Computed values

rhombohedral Cd₃IO₆ (#148)
functional: r²SCAN
volume: 14.1 Å³/atom

delafossite silver indium oxide, electrons as charge carriers
functional: HSE06 + spin-orbit coupling
Seebeck coefficient at 300 K (doping 1e+18 per cm³): -352 μV/K
Seebeck coefficient at 300 K (doping 1e+19 per cm³): -167 μV/K
Seebeck coefficient at 300 K (doping 1e+20 per cm³): -47 μV/K

tetragonal Co₅Al₄Si (#123)
functional: r²SCAN
lead of parallel spins with both orders on one structure: 5.9 meV per magnetic atom
change of the lead of parallel spins for each 1% more volume: -1.20 meV per magnetic atom
size of the moments with parallel spins over that in the opposed order: 0.73
excess volume of parallel spins over the opposed order: -0.35 %

Dy4NiGa12 (Im-3m)
functional: r²SCAN
shear modulus: 59.9 GPa
Young's modulus: 146 GPa
Poisson ratio: 0.22
density: 8.36 g/cm³
hydrostatic bulk modulus: 86.9 GPa
universal anisotropy index: 0.00

Ba5IrBi2 (Pnma)
functional: r²SCAN+rVV10
states at Fermi level with spin-orbit coupling: 0.20 per eV per atom

KAgZrS3 (Cmcm)
functional: r²SCAN+rVV10, harmonic
lowest optical phonon at Γ (negative if imaginary) by r2SCAN: -63 cm⁻¹
highest phonon at Γ without the LO shift by r2SCAN: 323 cm⁻¹
lowest phonon among the waves that double the cell (negative if imaginary) by r2SCAN: -62 cm⁻¹
most imaginary phonon (negative, or 0 if there is none) by r2SCAN: -63 cm⁻¹
top of the phonon spectrum by r2SCAN: 329 cm⁻¹

rhombohedral Cs₄LaAc₃S₈ (#166)
functional: r²SCAN+rVV10
field gradient Vzz (La): 5.92 ×10²¹ V/m²
field gradient's asymmetry (La): 0.00
quadrupole coupling size (La): 29.5 MHz
highest NQR line (La): 6.32 MHz
field gradient Vzz (Ac): 16.4 ×10²¹ V/m²
field gradient's asymmetry (Ac): 0.17

trigonal Mg₂YAs₂ (#164)
functional: r²SCAN
density of states within about 0.2 eV of the Fermi level: 0.315 states/eV per atom
shear modulus (Hill average): 42.69 GPa
Young's modulus (Hill average): 106.6 GPa
elastic constant C11: 120.0 GPa
elastic constant C12: 48.65 GPa
elastic constant C13: 45.34 GPa

rhombohedral ordered Hg₀.₅Cd₀.₅Se₀.₅S₀.₅ (#160), S-site F, growth conditions most conducive to defect formation
functional: r²SCAN+rVV10 with HSE06 band edges
formation energy with Fermi level at valence band top (charge +1): 0.50 eV
formation energy with Fermi level at valence band top (charge 0): 1.18 eV
formation energy with Fermi level at valence band top (charge -1): 2.04 eV

orthorhombic ScTa₃N₆ (#73)
functional: r²SCAN
volume: 11.8 Å³/atom

monoclinic GeIr₂O₇ (#15)
functional: r²SCAN+rVV10
magnetic moment: 0.00 μB/atom

Mo₀.₂₅W₀.₇₅S₂/WS₂ bilayer
functional: r²SCAN+rVV10 with HSE06 band edges
electron barrier from the lower sheet into the upper: -0.101 eV

monoclinic SrSi₇N₁₀ (#7), Sr-site Li
functional: HSE
remark: further charges may be stable
transition level above valence band (0/-1): 0.63 eV
transition level below conduction band (0/-1): 4.69 eV

tetragonal BaLa₂MnS₅ (#140)
functional: r²SCAN
bulk over shear modulus: 1.87
longitudinal sound speed: 4.64 km/s
transverse sound speed: 2.60 km/s
mean sound speed: 2.89 km/s
Debye temperature: 295 K
minimum lattice thermal conductivity: 0.65 W/(m K)

tetragonal Ba₂Al₇Si (#115)
functional: r²SCAN
states at the Fermi level per eV per atom of its element (Ba 5d): 0.20
states at the Fermi level per eV per atom of its element (Al 3p): 0.16
states at the Fermi level per eV per atom of its element (Si 3p): 0.20

rhombohedral SrMgGa₂ (#160)
functional: r²SCAN
volume: 26.1 Å³/atom